{"formula": "orthorhombic Y2RhPtGa4", "sg": "Amm2, orthorhombic", "xc": "DFT-r2SCAN", "electrons per atom (filled shells, Ga 4s)": 1.1, "band centre from the Fermi level (filled shells, Ga 4s) [eV]": -6.74, "electrons per atom (filled shells, Ga 4p)": 2.2, "band centre from the Fermi level (filled shells, Ga 4p) [eV]": -2.99}
{"formula": "hexagonal Sr5Cr3O12F", "sg": "P63, hexagonal", "xc": "r2SCAN+U", "energy above hull [meV/atom]": 0.0, "density [g/cm³]": 4.19}
{"formula": "NbNi6Si", "sg": "P-6m2", "xc": "DFT-r2SCAN", "volume [Å³ per atom]": 11.2}
{"formula": "monoclinic NbWSi4", "sg": "C2/m, monoclinic", "xc": "DFT-r2SCAN", "interband ε2 (3 eV)": 18, "interband ε2 (5 eV)": 23}
{"formula": "hexagonal nickel nitride", "sg": "P6322, hexagonal", "xc": "DFT-r2SCAN", "resistivity rise at 300 K [% per K]": 0.39, "resistivity at 77 K [μΩ cm]": 3.7, "resistivity of 8nm wire along best of three axes at 300 K [μΩ cm]": 24, "current weighted mean free path at 300 K [nm]": 6.2, "Drude lifetime at 300 K [fs]": 19, "electronic thermal conductivity by Wiedemann Franz at 300 K [W/(m K)]": 26}
{"formula": "K3P6N11", "sg": "P4132", "case": "interstitial Li, in equilibrium with the phases into which the crystal would decompose", "xc": "r2SCAN with HSE06 band edges", "remark": "further charges may be stable", "formation energy with Fermi level at valence band top (charge +1) [eV]": -0.99}
{"formula": "tetragonal Ba2FeO2F2", "sg": "I4/mmm, tetragonal", "xc": "DFT-r2SCAN", "calculated band gap [eV]": 0.00}
{"formula": "orthorhombic Pb2MgSSe2", "sg": "Imm2, orthorhombic", "xc": "vdW-DF3-opt2", "electron effective mass [electron masses]": 0.21}
{"formula": "ScPd2Ga", "sg": "Fm-3m", "case": "neutral Ga vacancy, Ga-rich", "xc": "DFT-r2SCAN", "remark": "ends as Pd on Ga's site beside a vacancy of Pd", "formation energy [eV]": 1.24}
{"formula": "cubic Ga8As7P", "sg": "F-43m, cubic", "xc": "DFT-r2SCAN", "rms displacement along one axis at 298 K (Ga) [Å]": 0.091, "rms displacement along one axis at 298 K (As) [Å]": 0.084, "rms displacement along one axis at 298 K (P) [Å]": 0.083}
{"formula": "trigonal InAlWO6", "sg": "P-31c, trigonal", "case": "+2% biaxial strain in the (0001) plane", "xc": "DFT-r2SCAN", "lowest optical phonon at the zone centre (negative if imaginary) [cm⁻¹]": 102.9, "mean electronic relative permittivity": 4.684, "long-wavelength refractive index (mean over directions)": 2.164, "birefringence (extraordinary less ordinary index)": -0.139}
{"formula": "tetragonal MgHgGe2As4", "sg": "I-4, tetragonal", "case": "+1.2% uniaxial strain along [001]", "xc": "DFT-PBEsol", "lowest optical phonon at the zone centre (negative if imaginary) [cm⁻¹]": 37.16}